monoclinic Rb₂GaTiBr₆ (P2₁/c); r²SCAN+U+rVV10; energy above hull 56 meV/atom; density 3.93 g/cm³
hexagonal chlorapatite Ca₅(PO₄)₃Cl; r2SCAN meta-GGA; energy above hull 0.0 meV/atom; cohesive energy 5.81 eV/atom; density 3.17 g/cm³ [lab value: density 3.178 g/cm³ (chlorapatite, 298 K, X-ray density, X-ray diffraction)]
monoclinic CsAgZnCl₄ (P2₁/m); r²SCAN+rVV10; energy above hull 19 meV/atom; cohesive energy 3.06 eV/atom; density 3.93 g/cm³
triclinic C₁₈H₁₀Cl₂CuN₄ (P1̄); r²SCAN+rVV10; energy above hull 233 meV/atom; cohesive energy 5.41 eV/atom; density 1.83 g/cm³
Na3Sr3Sb2P (P-62m); r²SCAN+rVV10; energy above hull 17 meV/atom; cohesive energy 3.04 eV/atom; density 3.79 g/cm³; formation energy with spin-orbit coupling -1.002 eV/atom
monoclinic Sr₂VO(PO₄)₂ (Cc); r²SCAN+U; energy above hull 0.0 meV/atom; density 4.25 g/cm³
hexagonal Bi₂Cu₂Al₂S₃Cl₈ (P6₃/m); r²SCAN+rVV10; energy above hull 8 meV/atom; cohesive energy 3.58 eV/atom; density 3.86 g/cm³; formation energy with spin-orbit coupling -1.167 eV/atom
orthorhombic MnNp₃S₆ (Cmc2₁); r2SCAN meta-GGA; energy above hull 33 meV/atom; cohesive energy 5.28 eV/atom; density 6.66 g/cm³; formation energy with spin-orbit coupling -1.831 eV/atom